Tb2Ni2Al [Immm] by r2SCAN meta-GGA -> unit cell volume 186.1 Å³, number of atoms in the cell 10